Computed values

compound  symmetry  functional  K0 [GPa]
CrB-type NbB  Cmcm  r2SCAN  273
Cu7Ga  Fm-3m  GFN1-xTB (tight binding)  69
Sc2HfRu3  P-3m1  r2SCAN  172
Rh7Bi4S4  C2/m  r2SCAN  123
Rb2Ga2Sb2O7  P-3m1  r2SCAN  48
Ti2CuAl5  P4/mmm  EAM (force field)  63
C15 LaMg2  Fd-3m  r2SCAN  37
Mg6AgAl  I4/mmm  r2SCAN  47